Calculated properties

According to r2SCAN0, A15 GaV3 has a spin moment at the V site of 1.96 Bohr magnetons.